Computed values

[r²SCAN with spin–orbit coupling] Zn2Ge2AsP3 (space group C2, monoclinic), hole carriers: Seebeck coefficient at 300 K (doping 1e+18 per cm³) = 439 μV/K, Seebeck coefficient at 300 K (doping 1e+19 per cm³) = 261 μV/K, Seebeck coefficient at 300 K (doping 1e+20 per cm³) = 129 μV/K, Seebeck coefficient at 300 K (doping 1e+21 per cm³) = 41 μV/K
[HSE06 with spin–orbit coupling] tetradymite (Bi2Te2S) (space group R-3m, rhombohedral), electron transport: Seebeck coefficient at 300 K (doping 1e+18 per cm³) = -249 μV/K, Seebeck coefficient at 300 K (doping 1e+19 per cm³) = -102 μV/K, Seebeck coefficient at 300 K (doping 1e+20 per cm³) = -38 μV/K
[r²SCAN with spin–orbit coupling] C7H7LaN2O8 (space group P-1), electrons (remark: The electrons are so heavy that they may hop rather than move in bands, which the calculation assumes): Seebeck coefficient at 300 K (doping 1e+18 per cm³) = -696 μV/K, Seebeck coefficient at 300 K (doping 1e+19 per cm³) = -497 μV/K, Seebeck coefficient at 300 K (doping 1e+20 per cm³) = -299 μV/K, Seebeck coefficient at 300 K (doping 1e+21 per cm³) = -95 μV/K
[HSE06 with spin–orbit coupling] IrBiAs (space group P21/c, monoclinic), hole carriers: Seebeck coefficient at 300 K (doping 1e+18 per cm³) = 477 μV/K, Seebeck coefficient at 300 K (doping 1e+19 per cm³) = 282 μV/K, Seebeck coefficient at 300 K (doping 1e+20 per cm³) = 119 μV/K, Seebeck coefficient at 300 K (doping 1e+21 per cm³) = 36 μV/K